Simulation summary

Formula & Space group & Functional & Result \\
\hline
MgNb₂Co₂ & No. 127 & DFT (r2SCAN) & energy above the convex hull 94 meV atom⁻¹; E_coh 4.81 eV atom⁻¹; D(E_F) 0.47 per eV per atom; Sommerfeld constant without mass enhancement 5.50 mJ/(mol K²); ρ_calc 7.17 g/cc \\
MgHfPd2 & Fm-3m & DFT (r2SCAN) & energy above the convex hull 1 meV atom⁻¹; E_coh 4.78 eV atom⁻¹; D(E_F) 0.53 per eV per atom; Sommerfeld constant without mass enhancement 5.04 mJ/(mol K²); ρ_calc 10.16 g/cc; DFT+SOC formation energy -0.711 eV atom⁻¹ \\
Ba₂Pd₂Al & No. 15 & DFT (r2SCAN) & energy above the convex hull 29 meV atom⁻¹; E_coh 3.79 eV atom⁻¹; D(E_F) 0.28 per eV per atom; Sommerfeld constant without mass enhancement 3.25 mJ/(mol K²); ρ_calc 6.28 g/cc \\
La₆Au₃N₂ & No. 139 & DFT (r2SCAN) & energy above the convex hull 87 meV atom⁻¹; E_coh 4.94 eV atom⁻¹; D(E_F) 1.06 per eV per atom; Sommerfeld constant without mass enhancement 27.4 mJ/(mol K²); ρ_calc 8.10 g/cc; DFT+SOC formation energy -1.005 eV atom⁻¹ \\
Rh₄CuAl₅ & No. 123 & DFT (r2SCAN) & energy above the convex hull 18 meV atom⁻¹; E_coh 5.35 eV atom⁻¹; D(E_F) 0.21 per eV per atom; Sommerfeld constant without mass enhancement 5.0 mJ/(mol K²); ρ_calc 7.70 g/cc \\
FrZnBi & No. 187 & r2SCAN+rVV10 & energy above the convex hull 0.0 meV atom⁻¹; D(E_F) 0.02 per eV per atom; Sommerfeld constant without mass enhancement 0.15 mJ/(mol K²); ρ_calc 7.02 g/cc; DFT+SOC formation energy -0.333 eV atom⁻¹ \\
Ti₄ZnC₂Bi & No. 187 & DFT (r2SCAN) & energy above the convex hull 94 meV atom⁻¹; E_coh 5.30 eV atom⁻¹; D(E_F) 0.54 per eV per atom; Sommerfeld constant without mass enhancement 10.08 mJ/(mol K²); ρ_calc 6.87 g/cc; DFT+SOC formation energy -0.573 eV atom⁻¹ \\
Mg₂Ag₈Zn & No. 44 & DFT (r2SCAN) & energy above the convex hull 72 meV atom⁻¹; E_coh 2.57 eV atom⁻¹; D(E_F) 0.31 per eV per atom; Sommerfeld constant without mass enhancement 8.0 mJ/(mol K²); ρ_calc 8.34 g/cc \\
SrNi3Sn2 & P63/mmc & DFT (r2SCAN) & energy above the convex hull 47 meV atom⁻¹; E_coh 4.02 eV atom⁻¹; D(E_F) 0.48 per eV per atom; Sommerfeld constant without mass enhancement 6.78 mJ/(mol K²); ρ_calc 7.11 g/cc; DFT+SOC formation energy -0.308 eV atom⁻¹ \\
Th₂Zn & No. 140 & DFT (r2SCAN) & energy above the convex hull 0.0 meV atom⁻¹; E_coh 4.62 eV atom⁻¹; D(E_F) 0.91 per eV per atom; Sommerfeld constant without mass enhancement 6.48 mJ/(mol K²); ρ_calc 10.9 g/cc; DFT+SOC formation energy -0.176 eV atom⁻¹ \\
La₂ZnP & No. 63 & r2SCAN+rVV10 & energy above the convex hull 47 meV atom⁻¹; E_coh 4.44 eV atom⁻¹; D(E_F) 0.77 per eV per atom; Sommerfeld constant without mass enhancement 7.24 mJ/(mol K²); ρ_calc 5.54 g/cc \\
Y3AuIn3Ge2 & P-62m & DFT (r2SCAN) & energy above the convex hull 47 meV atom⁻¹; E_coh 4.13 eV atom⁻¹; D(E_F) 0.55 per eV per atom; Sommerfeld constant without mass enhancement 11.79 mJ/(mol K²); ρ_calc 7.70 g/cc; DFT+SOC formation energy -0.719 eV atom⁻¹ \\